Q: What does r²SCAN give for SnMgLa2N in P4/mmm, #123?
A: The mean imaginary dielectric constant ε₂ due to interband transitions at wavelengths of 800 to 2500 nm is 11.

Q: What does r²SCAN+DMFT at 600 K, paramagnetic give for V3TiSr4O12 in Im-3m, #229 (double counting: following, bands: r2scan, kelvin: 600)?
A: The paramagnetic DMFT band gap is 0.0 eV, the max. long-lived local moment m_z (DMFT, PM phase) is 0.52 Bohr magnetons and the largest equal-time local moment along one axis in DMFT is 1.55 Bohr magnetons.

Q: What does r²SCAN+U give for CrTiWO6 in P42nm (at 600 K)?
A: The κ_L is 4.5 W m⁻¹ K⁻¹, the isotope-pure lattice thermal conductivity (LTC) is 4.5 W m⁻¹ K⁻¹, the phonon thermal conductivity κ_ph in grains of size 100 nm is 3.5 W m⁻¹ K⁻¹, the lattice component of thermal diffusivity is 1.3 mm²/s, the C_V/V is 3.58 MJ/(m³ K) and the mode-heat-capacity-weighted average anharmonic linewidth as a percentage of frequency is 5.2.

Task: estimate the GGA-PBEsol result for MgPt5 in P4/mmm, #123.
Answer: V/N 15.1 Å3/atom

Q: What does HSE give for Ce2LiNaBr8 in P2/m, #10?
A: The calculated VBM–CBM gap is 4.47 eV.

Task: estimate the BLYP result for NiIrPt2Si4 in Pm, #6.
Answer: formation energy -0.48 eV atom⁻¹

Q: What does r²SCAN+rVV10 give for the SrMg(110)/yttrium oxide (110) interface (remark: this method failed a lab check: work of separation)?
A: The work of separation is 1.13 J/m2.

Task: estimate the HSE result for SnSr2BaC in P4/mmm, #123.
Answer: second-order elastic constant C33 88.73 GPa, second-order elastic constant C44 28.90 GPa, Poisson's ratio (Voigt–Reuss–Hill average) 0.178, longitudinal acoustic velocity (polycrystalline average) 4.045 km s⁻¹, polycrystalline shear wave velocity 2.533 km s⁻¹ and elastic-constant Debye temperature T_D 263.1 K

Task: estimate the r²SCAN+rVV10 result for Ga2InTlI4 in P2/m, #10.
Answer: electric field gradient V_zz at Tl -2.21 ×10²¹ V/m², asymmetry parameter of the electric field gradient at Tl 0.08, electric field gradient V_zz at In -0.86 ×10²¹ V/m², asymmetry parameter of the electric field gradient at In 0.11, size of the In NMR quadrupolar coupling C_Q 16.1 MHz and position of the highest-frequency peak in the indium NQR spectrum 2.68 MHz

Task: estimate the r²SCAN result for a (211)-oriented MoDyB4 surface in Pbam, #55 (MoDyB4 termination above MoDyB4).
Answer: surface energy 2.52 J/m2

Q: What does HSE12s give for Co5Al4 in I4/mmm, #139 (on the lattice of Fe4Co5)?
A: The magnetic moment is 0.84 Bohr magnetons per atom.

Task: estimate the r²SCAN result for Ga2La5Ge5 in C2/m, #12.
Answer: L* (CIELAB colour) 77, CIELAB a* 1, colour coordinate b* 3 and CIE 1976 a,b chroma 4

Task: estimate the r²SCAN+rVV10 and r²SCAN result for cadmium(II) sulfide in P6_3mc, #186.
Answer: mean polar LO phonon energy 37 meV

Task: estimate the r²SCAN+rVV10 with HSE06 band edges result for cesium hexafluorogermanate (111) grown on K2Pt(111).
Answer: valence band lineup (film measured from the substrate) -6.66 eV and conduction band lineup (film measured from the substrate) 0.31 eV

Q: What does HSEsol give for WAlO4 in P21/c (remark: doubtful: a missing or small moment may come from starting with too little spin, or none)?
A: The DOS near E_F (about ±0.4 eV) is 0.304 states/eV per atom.

Task: estimate the r²SCAN result for Zr4Sb2O13 in P1, #1.
Answer: V/N 11.9 Å3/atom

Q: What does r²SCAN+U+rVV10 give for NiICl4 in C2/c, #15?
A: The shortest Ni–Cl bond length is 2.34 angstrom and the shortest I–Cl bond length is 2.48 angstrom.

Q: What does HSE give for a (10-11)-oriented Mg3Ba surface in P6_3/mmc, #194 (8.2 Å film) (remark: doubtful: it includes the strain energy of another functional's geometry)?
A: The surface energy is 0.41 J/m2.

Task: estimate the r²SCAN + SOC result for Cu4Na2S3 in C2/m, #12 (remark: The undoped crystal's own electrons and holes change the coefficient by 10 μV/K or more up to 10¹⁹ per cm³ at 300 K, up to 10²⁰ at 600 K and up to 10²⁰ at 900 K, and the second set's often at heavier doping and lower temperature too. Those values hang on the gap, and on giving electrons and holes the same relaxation time. r2SCAN usually makes a gap too narrow. HSE06 gives these bands a gap of 0.78 eV).
Answer: thermoelectric power of the undoped crystal at 300 K 44 μV/K, thermoelectric power of the undoped crystal at 600 K 53 μV/K and thermoelectric power of the undoped crystal at 900 K 56 μV/K

Q: What does r²SCAN give for CuFrH4 in C2/m, #12?
A: The m_e* (17° from [001]) is 0.45 m0, the m_n* at 17° to the bc-plane normal is 2.0 m0 and the electron effective mass along b is 2.1 m0.

Q: What does r²SCAN + SOC give for n-type carriers in GaScF6 in Fm-3m, #225 (remark: The electrons are so heavy that they may hop rather than move in bands, which the calculation assumes)?
A: The Seebeck coefficient (1e+18 cm⁻³ doping, 600 K) is -942 μV/K, the Seebeck coefficient (1e+19 cm⁻³ doping, 600 K) is -744 μV/K, the Seebeck coefficient (1e+20 cm⁻³ doping, 600 K) is -546 μV/K and the Seebeck coefficient (1e+21 cm⁻³ doping, 600 K) is -346 μV/K.

Task: estimate the r²SCAN result for Bi2Pt3Sb in Cmcm, #63.
Answer: V/N 22.3 Å3/atom

Task: estimate the r²SCAN+rVV10 result for Bi2TlKCs2 in Ibam, #72.
Answer: shortest Tl–Bi bond length 3.08 angstrom, shortest K–Bi bond length 3.53 angstrom and shortest Cs–Bi bond length 3.83 angstrom

Task: estimate the r²SCAN result for Ta2Ni4Al3Ge3 in I4/mmm.
Answer: softest optical mode frequency at q = 0 (negative if unstable) 69.93 1/cm